DFT results

HfPdGa2 [Pnma] by r²SCAN -> cell volume (16 atoms) 261.4 Å³, volume per atom 16.34 Å³
Mn7CrCo [#42] by r²SCAN -> cell volume (Z = 4) 378.0 Å³
Ga3SbAs2 [I-4m2] by PET-OMat-S+D3(BJ) (machine-learned potential) -> cell volume (Z = 2) 298.3 Å³
YAlN2 [#123] by GGA-PBEsol -> cell volume (Z = 1) 47.76 Å³, volume per atom 11.94 Å³